glassy Hf$_{18.18}$Si$_{18.18}$N$_{18.18}$O$_{45.45}$, Nb atom occupying a Hf site by HSE06 (remark: this method missed its lab check in oxides; a learned potential made the glass; only 2 of 6 sites gave a value) => spread (1σ) across sites of the vertical defect level above E$_{v}$ for charge 0 to -1 0.04 eV
glassy Al$_{42.86}$N$_{14.29}$O$_{42.86}$, interstitial H atom by HSE06 (remark: this method missed its lab check in oxides; a learned potential made the glass) => spread (1σ) across sites of the vertical defect level above E$_{v}$ for charge -1 to 0 0.46 eV
amorphous HfO2, S on Hf's site by HSE06 (remark: this method missed its lab check; a learned potential made the glass) => spread (1σ) across sites of the vertical defect level above E$_{v}$ for charge +1 to 0 0.25 eV, spread (1σ) across sites of the vertical defect level above E$_{v}$ for charge -1 to 0 0.24 eV
glassy Zr$_{33.33}$O$_{66.67}$, vanadium atom occupying a Zr site by HSE06 (remark: this method missed its lab check; a learned potential made the glass) => spread (1σ) across sites of the vertical defect level above E$_{v}$ for charge +1 to 0 0.58 eV, spread (1σ) across sites of the vertical defect level above E$_{v}$ for charge 0 to +1 0.31 eV, spread (1σ) across sites of the vertical defect level above E$_{v}$ for charge 0 to -1 0.33 eV, spread (1σ) across sites of the vertical defect level above E$_{v}$ for charge -1 to 0 0.20 eV, spread (1σ) across sites of the vertical defect level above E$_{v}$ for charge -1 to -2 0.11 eV, spread (1σ) across sites of the vertical defect level above E$_{v}$ for charge -2 to -1 0.20 eV
amorphous Si3N4, Rh on Si's site by HSE06 (remark: this method missed its lab check in oxides; a learned potential made the glass) => spread (1σ) across sites of the vertical defect level above E$_{v}$ for charge -3 to -2 0.74 eV
amorphous TiO2, interstitial Pt by HSE06 (remark: this method missed its lab check; a learned potential made the glass) => spread (1σ) across sites of the vertical defect level above E$_{v}$ for charge +3 to +2 0.44 eV, spread (1σ) across sites of the vertical defect level above E$_{v}$ for charge +2 to +3 0.23 eV, spread (1σ) across sites of the vertical defect level above E$_{v}$ for charge +1 to +2 0.58 eV, spread (1σ) across sites of the vertical defect level above E$_{v}$ for charge 0 to +1 0.40 eV
amorphous GeO2, Ag on Ge's site by HSE06 (remark: this method missed its lab check; a learned potential made the glass) => spread (1σ) across sites of the vertical defect level above E$_{v}$ for charge -2 to -1 0.48 eV
glassy W$_{25}$O$_{75}$, holes trapped by the film itself by HSE06 (remark: this method missed its lab check; a learned potential made the glass) => spread (1σ) across sites of the vertical defect level above E$_{v}$ for charge +1 to 0 0.21 eV
glassy Zr$_{18.18}$Al$_{18.18}$O$_{63.64}$, N atom occupying an O site by HSE06 (remark: this method missed its lab check; a learned potential made the glass) => spread (1σ) across sites of the vertical defect level above E$_{v}$ for charge 0 to -1 0.35 eV, spread (1σ) across sites of the vertical defect level above E$_{v}$ for charge -1 to 0 0.49 eV
glassy In$_{40}$O$_{60}$, W atom occupying an In site by HSE06 (remark: this method missed its lab check; a learned potential made the glass; only 2 of 5 sites gave a value) => spread (1σ) across sites of the vertical defect level above E$_{v}$ for charge +2 to +3 0.27 eV
amorphous La2O3, interstitial Mg by HSE06 (remark: this method missed its lab check; a learned potential made the glass) => spread (1σ) across sites of the vertical defect level above E$_{v}$ for charge +1 to +2 0.26 eV, spread (1σ) across sites of the vertical defect level above E$_{v}$ for charge 0 to +1 0.21 eV
glassy Y$_{40}$O$_{60}$, N atom occupying an O site by HSE06 (remark: this method missed its lab check; a learned potential made the glass) => spread (1σ) across sites of the vertical defect level above E$_{v}$ for charge 0 to +1 0.30 eV, spread (1σ) across sites of the vertical defect level above E$_{v}$ for charge 0 to -1 0.37 eV, spread (1σ) across sites of the vertical defect level above E$_{v}$ for charge -1 to 0 0.24 eV
glassy Hf$_{16.67}$Si$_{16.67}$O$_{66.67}$, holes trapped by the film itself by HSE06 (remark: this method missed its lab check; a learned potential made the glass) => spread (1σ) across sites of the vertical defect level above E$_{v}$ for charge +2 to +1 0.22 eV, spread (1σ) across sites of the vertical defect level above E$_{v}$ for charge +1 to 0 0.33 eV
amorphous Si2N2O, Pd on Si's site by HSE06 (remark: this method missed its lab check in oxides; a learned potential made the glass; only 3 of 6 sites gave a value) => spread (1σ) across sites of the vertical defect level above E$_{v}$ for charge -1 to 0 0.17 eV
amorphous InGaZnO4, Ni on In's site by HSE06 (remark: this method missed its lab check; a learned potential made the glass) => spread (1σ) across sites of the vertical defect level above E$_{v}$ for charge -1 to 0 0.23 eV
glassy Zn$_{20}$Sn$_{20}$O$_{60}$, Mg atom occupying a Zn site by HSE06 (remark: this method missed its lab check; a learned potential made the glass; only 3 of 6 sites gave a value) => spread (1σ) across sites of the vertical defect level above E$_{v}$ for charge +1 to 0 0.11 eV
glassy Si$_{33.33}$O$_{66.67}$, Pb atom occupying a Si site by HSE06 (remark: this method missed its lab check; a learned potential made the glass; HSE06 spreads holes too much in silica) => spread (1σ) across sites of the vertical defect level above E$_{v}$ for charge +1 to 0 0.30 eV, spread (1σ) across sites of the vertical defect level above E$_{v}$ for charge 0 to -1 0.25 eV, spread (1σ) across sites of the vertical defect level above E$_{v}$ for charge -1 to 0 0.15 eV, spread (1σ) across sites of the vertical defect level above E$_{v}$ for charge -1 to -2 0.22 eV, spread (1σ) across sites of the vertical defect level above E$_{v}$ for charge -2 to -1 0.41 eV
glassy Ga$_{40}$O$_{60}$, F atom occupying an O site by HSE06 (remark: this method missed its lab check; a learned potential made the glass; only 2 of 6 sites gave a value) => spread (1σ) across sites of the vertical defect level above E$_{v}$ for charge 0 to +1 0.49 eV